First-principles data

Within r2SCAN, α-BaAlF5 is found to have a largest component of the Pockels tensor of 0.70 pm/V, a maximum n³r of 2.29 pm/V and a highest n³r normalized by the relative permittivity in the field direction of 0.28 pm/V. Within r²SCAN and r²SCAN+rVV10, MgZnTe2 (R3m, #160) is found to have a largest component of the Pockels tensor of 3.44 pm/V, a maximum n³r of 55.6 pm/V and a highest n³r normalized by the relative permittivity in the field direction of 6.21 pm/V. NaSbP2S6 (P21, #4) was studied in r2SCAN, where its largest component of the Pockels tensor equals 12.9 pm/V, its maximum n³r equals 161 pm/V and its highest n³r normalized by the relative permittivity in the field direction equals 13.6 pm/V. thoreaulite (SnTa2O6) was studied in r2SCAN, where its largest component of the Pockels tensor equals 0.00 pm/V, its maximum n³r equals 0.00 pm/V and its highest n³r normalized by the relative permittivity in the field direction equals 0.00 pm/V. Within r²SCAN and r²SCAN+rVV10, MgZnSe2 (R3m) is found to have a largest component of the Pockels tensor of 1.88 pm/V, a maximum n³r of 23.1 pm/V and a highest n³r normalized by the relative permittivity in the field direction of 2.84 pm/V. Sr7CaPt2O12 (R32, #155) was studied in r2SCAN, where its largest component of the Pockels tensor equals 0.42 pm/V, its maximum n³r equals 3.51 pm/V and its highest n³r normalized by the relative permittivity in the field direction equals 0.26 pm/V. GeO2 (I-4m2, #119) was studied in r2SCAN, where its largest component of the Pockels tensor equals 2.03 pm/V, its maximum n³r equals 8.02 pm/V and its highest n³r normalized by the relative permittivity in the field direction equals 1.75 pm/V. LiVO2(TeO3) (P212121, #19) was studied in r2SCAN, where its largest component of the Pockels tensor equals 6.82 pm/V, its maximum n³r equals 62.0 pm/V and its highest n³r normalized by the relative permittivity in the field direction equals 3.68 pm/V. Within r2SCAN, CaAlAsO (P63mc, #186) is found to have a largest component of the Pockels tensor of 1.49 pm/V, a maximum n³r of 23.8 pm/V and a highest n³r normalized by the relative permittivity in the field direction of 2.22 pm/V. Within r²SCAN and r²SCAN+rVV10, BiAuSeS (R3m, #160) is found to have a largest component of the Pockels tensor of 0.85 pm/V, a maximum n³r of 24.2 pm/V and a highest n³r normalized by the relative permittivity in the field direction of 1.14 pm/V. Ge2TeS2 (Cc, #9) was studied in r²SCAN and r²SCAN+rVV10, where its largest component of the Pockels tensor equals 20.1 pm/V, its maximum n³r equals 390 pm/V and its highest n³r normalized by the relative permittivity in the field direction equals 37.3 pm/V.